First-principles data

GeSiON2 [No. 4] | r2SCAN | effective electron mass in the b direction 0.41 m_e | effective electron mass at 16° to the c direction 0.43 m_e | electron effective mass m* along a direction tilted 16° from the reciprocal axis a* 0.45 m_e
RbCuPdF5 [No. 62] | r2SCAN | effective electron mass in the b direction 23 m_e | electron effective mass m_e* along the c direction 24 m_e | electron effective mass along [100] 28 m_e
K4VP2S9 [No. 33] | r2SCAN+rVV10 | effective electron mass in the b direction 6.0 m_e
CdZn4Te4S [No. 44] | r2SCAN+rVV10 | electron effective mass m_e* along the c direction 0.13 m_e | effective electron mass in the b direction 0.13 m_e | electron effective mass along [100] 0.14 m_e
C17H13FO4S [No. 2] | r2SCAN+rVV10 | effective mass m_n* for electrons 14° away from [110] 4.9 m_e | effective mass m_n* for electrons 5° away from [1−10] 9.6 m_e | m_e* at 3° from the ab-plane normal 14 m_e
RbKAsH [No. 8] | r2SCAN+rVV10 | electron effective mass m* along a direction tilted 10° from the reciprocal axis a* 0.26 m_e | effective electron mass in the b direction 0.27 m_e | effective electron mass at 10° to the c direction 0.44 m_e
La2MnVO6 [P21/c] | r2SCAN+U | effective electron mass in the b direction 1.4 m_e | m_e* at 27° from the ab-plane normal 1.5 m_e | electron effective mass m_e* at 27° from a 14 m_e
C13H9CdNO4 [No. 15] | r2SCAN+rVV10 | electron effective mass m_e* at 19° from a 10 m_e | effective electron mass in the b direction 12 m_e | m_e* at 19° from the ab-plane normal 23 m_e
Rb3Au2TlBi2 [No. 6] | r2SCAN+rVV10 | electron effective mass m_e* at 7° from a 0.39 m_e | effective electron mass in the b direction 0.51 m_e | m_e* at 7° from the ab-plane normal 1.5 m_e
Ti(HPO4)2·H2O [No. 14] | r2SCAN+rVV10 | electron effective mass along [100] 3.9 m_e | effective electron mass in the b direction 5.7 m_e
KSn2Cl5 [No. 140] | r2SCAN+rVV10 | m_e* in the ab plane 0.38 m_e
V3As2O9 [No. 100] | r2SCAN+U+rVV10 | electron effective mass m_e* along the c direction 2.1 m_e
Tl2CuPu3O12 [C2/m] | r2SCAN | electron effective mass along [100] 2.1 m_e | effective electron mass in the b direction 3.7 m_e
Na2PbPa2O7 [Imm2] | r2SCAN | electron effective mass m_e* along the c direction 5.6 m_e | electron effective mass along [100] 5.7 m_e
MnCr2F8 [No. 121] | r2SCAN+U | m_e* in the ab plane 3.4 m_e | electron effective mass m_e* along the c direction 3.9 m_e
Cs4SBrF [No. 11] | r2SCAN+rVV10 | effective electron mass in the b direction 0.43 m_e | electron effective mass m_e* at 9° from a 0.46 m_e | m_e* at 9° from the ab-plane normal 0.56 m_e